Within DFT (r2SCAN), SrCu2Al5 (space group #71) is found to have a states at the Fermi level of 0.25 per eV per atom. Sc6CuSe2 (space group #189) was studied in LAK, where its density of states within about 0.4 eV of the Fermi level equals 0.925 states/eV per atom. CsGaS3 (space group #14) was studied in r2SCAN+rVV10, where its percent change of axes for 1 percent of volume (a) equals 0.44, its percent change of axes for 1 percent of volume (b) equals 0.29 and its percent change of axes for 1 percent of volume (c) equals 0.26. Within DFT (r2SCAN), TaMo2Si6 (space group #21) is found to have an elastic constant (C11) of 409 GPa, an elastic constant (C12) of 75.5 GPa, an elastic constant (C13) of 117 GPa, an elastic constant (C22) of 432 GPa, an elastic constant (C23) of 105 GPa and an elastic constant (C33) of 477 GPa. Within r2SCAN+rVV10 shifted to the HSE06 gap, Ba6Rh2AsI3 (space group #12) is found to have a calculated onset above band gap of 0.21 eV, an onset of direct absorption at 10 per μm of 1.77 eV, a direct absorption at 589 nm of 32 per μm and an efficiency of an ideal solar cell 0.5 μm thick by direct absorption of 27.4 %. La2PdSi2 (space group C2/m) was studied in DFT (r2SCAN), where its resistivity times mean free path along worst axis equals 70.0 ×10⁻¹⁶ Ω m². Within r2SCAN + SOC, electron transport in Y2MoSiO8 (space group #82) is found to have a Seebeck coefficient at 600 K (doping 1e+18 per cm³) of -749 μV/K, a Seebeck coefficient at 600 K (doping 1e+19 per cm³) of -551 μV/K, a Seebeck coefficient at 600 K (doping 1e+20 per cm³) of -352 μV/K and a Seebeck coefficient at 600 K (doping 1e+21 per cm³) of -157 μV/K. calcium titanium oxide (space group #161) was studied in DFT (r2SCAN), where its energy of formation equals -3.44 eV/atom. As measured, CaTiO3 (Pnma) has a formation enthalpy of -3.4422 eV/atom (298 K). a-Nb0.36Ti0.36Ta0.28O2.32 was studied in r2SCAN+rVV10 (remark: a learned potential made the glass), where its harmonic heat capacity (100 K) equals 0.178 J/(g K), its harmonic heat capacity (150 K) equals 0.270 J/(g K), its harmonic heat capacity (200 K) equals 0.342 J/(g K), its harmonic heat capacity (250 K) equals 0.397 J/(g K), its harmonic heat capacity (300 K) equals 0.438 J/(g K) and its harmonic heat capacity (400 K) equals 0.492 J/(g K). MnFePd6 (space group #123) was studied in DFT (r2SCAN), where its colour CIELAB (L*) equals 81, its colour CIELAB (a*) equals 2, its colour CIELAB (b*) equals -4 and its colour CIELAB (C*) equals 4. A neutral Fe vacancy in Fe5B2P (space group I4/mcm) (site 4c at 0 0 0, Fe-rich) was studied in DFT (r2SCAN), where its unrelaxed formation energy equals 1.39 eV and its change of net moment equals -3.2 μB. Within HSE06 + SOC, AlAs0.3125Sb0.6875/Al0.9375Ga0.0625Sb on GaSb(001) is found to have an electron barrier from the first layer into the second of 0.199 eV, a hole barrier from the first layer into the second of -0.143 eV, a calculated first layer's gap of 1.368 eV and a calculated second layer's gap of 1.423 eV. the In0.125Al0.1875Ga0.6875Sb/AlxGa1−xSb (x = 0.9375) heterojunction grown on InAs(110) was studied in HSE06 + SOC, where its electron barrier from the first layer into the second equals 0.220 eV, its hole barrier from the first layer into the second equals 0.376 eV, its calculated first layer's gap equals 0.749 eV and its calculated second layer's gap equals 1.345 eV. Within HSE06+D3, silicon monotelluride (space group #62) is found to have a net moment of 0.00 μB/atom. C9H18N4O6 (space group #1) was studied in r2SCAN+rVV10, where its hole mass (at 14° from [110]) equals 4.5 m_e, its hole mass (at 2° from [1−10]) equals 8.0 m_e and its hole mass (at 2° from the normal to the ab plane) equals 44 m_e. BaMgO2 (space group P4/nmm) was studied in MACE-MPA-0 (machine-learned potential), where its volume equals 15.8 Å³/atom. Within DFT (PBEsol), YAl2 (space group P6/mmm) (+1% biaxial strain in the (0001) plane) is found to have a volume of 20.7 Å³/atom. V5C3P2 (space group R-3m) was studied in DFT (r2SCAN), where its density equals 5.529 g/cm³, its mean distance to the nearest neighbour equals 2.126 Å, its lattice constant a equals 3.043 Å, its lattice constant c equals 39.63 Å and its mean distance from the V site to its first shell of neighbours equals 2.072 Å. Within DFT (r2SCAN), Rb2MgH4 (space group #62) is found to have an electronic permittivity of 2.67, a refractive index of 1.63, a birefringence of 0.009, a reflectance below the gap of 0.058, an electronic polarisability of 12.2 Å³ per formula unit and a highest polar longitudinal frequency of 1380 cm-1. YAgAuAl (space group F-43m) was studied in DFT (r2SCAN), where its nearest neighbours (Ag–Al) equals 2.94 Å, its nearest neighbours (Y–Ag) equals 2.94 Å and its nearest neighbours (Y–Au) equals 2.94 Å. Ca5MnP4 (space group #8) was studied in DFT (r2SCAN), where its calculated least direct gap equals 1.56 eV. Within DFT (LDA), MgInAlTe4 (space group I-4) is found to have a hole mass (harmonic mean over directions) of 0.257 m_e, a shear modulus (Hill average) of 16.66 GPa, a Young's modulus (Hill average) of 42.86 GPa, an elastic constant C11 of 46.04 GPa and an elastic constant C12 of 26.51 GPa. hexagonal Na3Sb (space group P63/mmc) was studied in r2SCAN + SOC (remark: The undoped crystal's own electrons and holes change the coefficient by 10 μV/K or more up to 10¹⁸ per cm³ at 900 K, and the second set's often at heavier doping and lower temperature too. Those values hang on the gap, and on giving electrons and holes the same relaxation time. r2SCAN usually makes a gap too narrow. HSE06 gives these bands a gap of 0.85 eV), where its undoped conductivity over relaxation time (600 K) equals 0.0010 ×10¹⁸ per Ω m s and its undoped conductivity over relaxation time (900 K) equals 0.032 ×10¹⁸ per Ω m s. Within r2SCAN+rVV10, K2BaUSe4 (space group P2/m) is found to have a volume of 32.5 Å³/atom.